At the HISS level, PbGa₂BaO₆ [R-3] shows a unit cell volume (hexagonal axes, 30 atoms) of 456.8 Å³. At the DFT (PBEsol) level, Au₄CaAs₂ [R-3m] shows a unit cell volume (hexagonal axes, 21 atoms) of 404.0 Å³. According to r2SCAN meta-GGA, InGaS3 [R3c] has a unit cell volume (hexagonal axes, Z = 6) of 605.3 Å³. At the DFT (PBEsol) level, PbSnSSe [Pmm2] shows a unit cell volume (4 atoms) of 106.2 Å³. At the r2SCAN meta-GGA level, La2YbRhO6 [P21/c] shows a unit cell volume (20 atoms) of 270.6 Å³. According to revPBE, diamond cubic Si has a unit cell volume (8 atoms) of 166.2 Å³ and a volume per atom of 20.78 Å³. According to r2SCAN meta-GGA, BaGeIrO₆ [P312] has a unit cell volume of 131.3 Å³ and a number of atoms in the cell of 9. According to DFT (PBEsol), Ga₃InAs₃Sb [P3m1] has a unit cell volume (8 atoms) of 204.0 Å³. At the r2SCANh level, ceria (CeO₂) [Fm-3m] shows a unit cell volume (12 atoms) of 158.9 Å³. According to DFT-LDA, Ag₄Si [Cmmm] has a unit cell volume (10 atoms) of 166.8 Å³ and a volume per atom of 16.68 Å³. According to DFT (PBEsol), Mg₂ScSb [P4/mmm] has a unit cell volume of 85.18 Å³, a number of formula units Z of 1 and a volume per atom of 21.30 Å³. At the DFT (PBE) level, Ti₂ZrN₃ [I4/mmm] shows a unit cell volume (12 atoms) of 127.2 Å³.